Simulation summary

* molybdenum monocarbide (10$\bar{1}$0) [P$\bar{6}$m2]/lead zirconate (001) [Pbam] interface: r2SCAN+rVV10 (remark: this method failed a lab check: work of separation) work of separation 1.46 J/m²
* SnScO$_2$F (P4mm, tetragonal): r²SCAN elastic constant (C11) 148 GPa, elastic constant (C12) 67.3 GPa, elastic constant (C13) 48.3 GPa, elastic constant (C33) 38.6 GPa, elastic constant (C44) 22.2 GPa, elastic constant (C66) 93.1 GPa